Computed values

- CaZnSb2 (calcium zinc antimonide) in I4/mmm: r²SCAN+rVV10 hull distance 22 meV atom⁻¹, cohesive energy per atom 2.98 eV per atom, electronic DOS g(EF) 0.13 per eV per atom, unrenormalized Sommerfeld coefficient γ0 1.28 mJ/(mol K²), mass density 5.72 g/cm³, E_form (SOC) -0.611 eV per atom
- LiMnF4·H2O in Pnma: r²SCAN+U vibrational entropy at 50 K 9.9 J/(mol K), vibrational entropy at 100 K 41.4 J/(mol K), vibrational entropy at 200 K 112.5 J/(mol K), vibrational entropy at 298 K 171.0 J/(mol K), vibrational entropy at 600 K 295.2 J/(mol K), vibrational entropy at 1000 K 396.0 J/(mol K)
- intermetallic La8ScIn2 in Immm: r2SCAN hull distance 85 meV atom⁻¹, cohesive energy per atom 3.86 eV per atom, electronic DOS g(EF) 1.03 per eV per atom, unrenormalized Sommerfeld coefficient γ0 26.7 mJ/(mol K²), mass density 6.10 g/cm³
- Fe2IrPt8 in C2/m: r2SCAN hull distance 78 meV atom⁻¹, cohesive energy per atom 5.78 eV per atom, electronic DOS g(EF) 0.91 per eV per atom, unrenormalized Sommerfeld coefficient γ0 23.5 mJ/(mol K²), mass density 19.07 g/cm³, E_form (SOC) -0.142 eV per atom
- MoO2 (molybdenum oxide) in Pnma: r²SCAN, harmonic, at constant volume harmonic vibrational heat capacity at 298 K calculated with r2SCAN 52.8 J/(mol K); vs experiment: MoO2 (P21/c): heat capacity 55.98 J/(mol K) (298 K)
- B2 YRh: r²SCAN, harmonic edge wavenumber ratio ν_high/ν_low for the first gap in the r2SCAN lattice vibration spectrum (1 in the absence of a gap) 1, phonon zero-point energy computed with the r2SCAN functional 23.8 meV atom⁻¹, S_vib(298 K, r2SCAN) 77.6 J/(mol K), volumetric heat capacity at 298 K in the harmonic approximation (r2SCAN) 2.01 MJ/(m³·K)
- SnGeSi4 in Imm2: PBEsol lowest optical phonon frequency at Γ (imaginary shown as negative) 73.30 cm^-1, linear CTE α_avg (300 K) 2.981 10⁻⁶/K, Grüneisen coefficient at a temperature of 300 K 0.440, Cp at 300 K 128.46 J/(mol K), S_298.15 155.88 J/(mol K)
- intermetallic RuPt in P4/mmm: PBEsol+DMFT Sommerfeld constant 7.344 mJ/(mol K²)
- K2TaNbO6 in Cm: PBEsol lowest optical phonon frequency at Γ (imaginary shown as negative) 70.05 cm^-1, linear CTE α_avg (300 K) 3.541 10⁻⁶/K, Grüneisen coefficient at a temperature of 300 K 0.694, Cp at 300 K 201.8 J/(mol K), S_298.15 214.8 J/(mol K)
- Ag2AlTe3 (silver aluminum telluride) in Cc: r²SCAN+rVV10 heat capacity at constant volume (50 K) 72.6 J/(mol K), heat capacity at constant volume (100 K) 111.6 J/(mol K), heat capacity at constant volume (200 K) 136.2 J/(mol K), heat capacity at constant volume (298 K) 143.4 J/(mol K), heat capacity at constant volume (600 K) 148.2 J/(mol K), heat capacity at constant volume (1000 K) 148.8 J/(mol K)
- Ni3P2 (nickel phosphide) in P-4m2, +3% uniaxial strain along [100], other dimensions held: PBEsol+DMFT Sommerfeld constant 10.100 mJ/(mol K²)
- NbCrB2 in Amm2: r2SCAN hull distance 97 meV atom⁻¹, cohesive energy per atom 6.12 eV per atom, electronic DOS g(EF) 0.51 per eV per atom, unrenormalized Sommerfeld coefficient γ0 4.76 mJ/(mol K²), mass density 6.99 g/cm³